| formula | space group | case | theory | remark | work function φ [eV] |
|---|---|---|---|---|---|
| Cu2V | P6/mmm, hexagonal | (10-10)-oriented surface, 10.7 Å thick | DFT (PBEsol) | - | 5.18 |
| TlPdEr | P-62m, hexagonal | (11-21)-oriented surface, Pd termination above Tl | r2SCAN meta-GGA | - | 4.06 |
| Ir4Co | I4/m, tetragonal | (110)-oriented surface, Ir termination above Ir and Ir | r2SCAN meta-GGA | - | 4.95 |
| ordered NiGe0.75Si0.25 | P2_1/m, monoclinic | (10-2)-oriented surface, spin polarisation off | r2SCAN meta-GGA | - | 4.96 |
| RhNbSb | F-43m, cubic | (100)-oriented surface, Rh termination above NbSb | r2SCAN meta-GGA | - | 4.05 |
| In5La3 | Cmcm, orthorhombic | (110)-oriented surface, In termination above In and 2 La | r2SCAN meta-GGA | - | 3.41 |
| NiLa2 | C2/m, monoclinic | (110)-oriented surface, 3.5 Å thick | HSE06 hybrid DFT | - | 2.49 |
| SnPt2BaSb | P2_1/m, monoclinic | (103)-oriented surface | r2SCAN meta-GGA | - | 3.59 |
| SnCoTi4 | P4/mcc, tetragonal | (101)-oriented surface, 8.0 Å thick | DFT-LDA | - | 4.10 |
| CoSe2 | - | (100) film, about 9 Å thick, with S for the outermost Se | rMS-RPBEl | - | 5.17 |
| PdBaP | I4_1md, tetragonal | (110)-oriented surface, 12.4 Å thick | r2SCAN+SOC | - | 3.04 |
| PdIr2Ti3 | P4/mmm, tetragonal | (101)-oriented surface, 11.1 Å thick | DFT (PBEsol) | - | 4.24 |
| AuRuLa4 | C2/c, monoclinic | (100)-oriented surface, 8.3 Å thick | vdW-DF2 | - | 1.80 |
| HfVSnS6 | Cm | sheet, 2 layers | rVV10 | doubtful | 6.09 |
| Zr2Ni2InSb | I-42d | (001) surface, ending in Zr2InSb over 2 Ni | r2SCAN meta-GGA | - | 3.81 |
| InAcCa | P6_3/mmc, hexagonal | (10-12)-oriented surface | r2SCAN meta-GGA | - | 3.15 |
| Cr2NbC2 | P-3m1, trigonal | (01-13)-oriented surface, spin polarisation off | DFT (PBEsol) | - | 4.06 |
| Bi2TiZr6 | P-62m, hexagonal | (11-20)-oriented surface, Zr termination above 2 Zr | r2SCAN meta-GGA | - | 3.38 |
| NiPd2Zn | Fm-3m | (101) surface | r2SCAN meta-GGA | - | 4.50 |
| Hf5Te4 | I4/m | (120) surface | r2SCAN meta-GGA | - | 3.44 |
| SnPbPd6 | P4/mmm, tetragonal | (112)-oriented surface | r2SCAN meta-GGA | - | 4.61 |
| Al5NiRh2Ru2 | - | (110)-oriented slab, thickness ~8 Å, Cu replacing the outermost Ru atoms | HSE06 hybrid DFT | - | 4.84 |
| HfLaGe3 | P6_3/mmc, hexagonal | (11-20)-oriented surface, 6.4 Å thick | DFT (PBEsol) | - | 4.32 |
| NiScSi3 | Cmmm, orthorhombic | (100)-oriented surface, 3.8 Å thick | BEEF-vdW | - | 4.84 |